First-principles data

We ran r²SCAN on In3CrZr3S8 (P21/m, no. 11) (remark: elastically unstable) and found that its density is 4.30 g/cm³.

We ran r2SCAN+rVV10 shifted to the HSE06 gap on C10H13N3O (P-1, no. 2) and found that its refractive index at long wavelengths is 1.71, its electronic permittivity is 2.92, its refractive index at 589 nm is 1.74, its birefringence at long wavelengths is 0.329, its birefringence at 589 nm is 0.373 and its Abbe number is 27.

We ran r²SCAN on Hf3Nb3Al2 (Pmmm, no. 47) and found that its absorption of a small sphere in water (400 to 700 nm) is 12 μm²/μm³ and its absorption of a small sphere in water (700 to 1350 nm) is 4.4 μm²/μm³.

We ran r²SCAN on the (120) surface of Mg4TeSe2S (Pmn21, no. 31) and found that its surface energy is 0.46 J/m2.

We ran r²SCAN on RbMgBO3 (P213) and found that its strongest Raman line is 932 cm-1, its strongest Raman line percent of area is 42, its strongest Raman line efficiency is 23 ×10⁻⁹ per cm per sr, its total Raman efficiency is 54 ×10⁻⁹ per cm per sr and its mean electronic permittivity is 2.47.

When a Se vacancy (V_{Se}) in marcasite-type FeSe2 is calculated with r2SCAN with HSE06 band edges, the transition level above valence band (+1/0) is 0.71 eV, the transition level below conduction band (+1/0) is 0.88 eV, the transition level above valence band (0/-1) is 0.72 eV, the transition level below conduction band (0/-1) is 0.87 eV, the transition level above valence band (-1/-2) is 0.90 eV and the transition level below conduction band (-1/-2) is 0.69 eV.

When a nanosheet of ordered Hf0.6Zr0.4Se2 (C2/m, no. 12) (1 layer) is calculated with HSE06+D3, the cleavage energy is 0.24 J/m2.

When rutile iridium oxide (100)/hexagonal ZrNi3 (10-10), coincidence cell 3 is calculated with r2SCAN+rVV10, the work of separation is 4.43 J/m², the shortest distance across is 1.86 Å and the contact potential is 2.20 eV.

We ran r2SCAN + SOC on Li3LaBi2 (P-3m1) (remark: The undoped crystal's own electrons and holes change the coefficient by 10 μV/K or more up to 10¹⁹ per cm³ at 300 K, up to 10²⁰ at 600 K and up to 10²⁰ at 900 K, and the second set's often at heavier doping and lower temperature too. Those values, of which some even have their sign reversed, hang on the overlap, and on giving electrons and holes the same relaxation time. r2SCAN can close a real gap. HSE06 gives these bands no gap) and found that its undoped Seebeck coefficient (300 K) is -31 μV/K, its undoped Seebeck coefficient (600 K) is -16 μV/K and its undoped Seebeck coefficient (900 K) is -6 μV/K.

We ran r2SCAN+rVV10 with HSE06 band edges on CuAu-I-type GaSb0.5As0.5 and found that its p type limit above valence band is -0.94 eV and its n type limit below conduction band is -0.50 eV.

We ran r2SCAN+rVV10 on cubic zinc sulfide (100)/cubic Cu3VS4 (100), coincidence cell 2 and found that its shortest distance across is 2.25 Å.

When Sr2Ni3CuGe4 (P-4m2, no. 115) is calculated with r²SCAN, the nearest neighbours (Ni–Ge) is 2.42 Å, the nearest neighbours (Cu–Ge) is 2.44 Å and the nearest neighbours (Sr–Ge) is 3.22 Å.

When FePd8Au2 (C2/m) is calculated with r²SCAN, the shear modulus is 52.4 GPa, the Young's modulus is 143 GPa, the Poisson ratio is 0.37, the density is 12.9 g/cm³, the hydrostatic bulk modulus is 178 GPa and the universal anisotropy index is 1.5.

We ran PBEsol on Cs5AuO2Te (P4/mmm, no. 123) and found that its energy of formation is -1.07 eV/atom.

When Cu2CdGeS4 (I-42m, no. 121) is calculated with r²SCAN, the rms displacement along one axis at 0 K (Cu) is 0.054 Å, the rms displacement along one axis at 0 K (Cd) is 0.046 Å, the rms displacement along one axis at 0 K (Ge) is 0.040 Å and the rms displacement along one axis at 0 K (S) is 0.050 Å.

When the (110) surface of Al(OH)2Br·2H2O (C2/c) (ending in H over Br, from the bulk band edges) is calculated with r2SCAN+rVV10, the surface electron affinity is 2.42 eV.